Computed values

| Formula | Symmetry | Theory | Result |
|---|---|---|---|
| MnFePd4Ga2 | P4/mmm | DFT-r2SCAN | energy above the convex hull 59 meV/atom; crystal binding energy relative to isolated atoms 4.23 eV per atom; density of states at the Fermi level 0.41 per eV per atom; Sommerfeld parameter γ from the bare DOS at E_F 7.76 mJ/(mol K²); density 9.75 g/cm³ |
| nickel trialuminide (NiAl3) | P1̄, triclinic | PBEsol+DMFT | Sommerfeld coefficient 4.584 mJ/(mol K²) |